Crystal; Space group; Theory; Formation energy referenced to the Fm-3m phases of CsF and RbF [meV/atom]
CsRbF2; P4/mmm; DFT-LDA; 17.37